Formula  Space group  Theory  Remark  Result
Hg<sub>2</sub>PdTi  P4/mmm  AM05  not the ground state  total spin moment 1.38 μB per formula unit
Ti<sub>4</sub>Na<sub>2</sub>O<sub>9</sub>  P-3c1  GGA-PBEsol  -  magnetic moment 0.00 μB/formula unit
CaBiSiO4Cl  P2/c  r²SCAN+rVV10  -  net moment 0.00 μB/formula unit
wurtzite ZnS  P6<sub>3</sub>mc  r²SCAN  -  total magnetic moment 0.00 μB/formula unit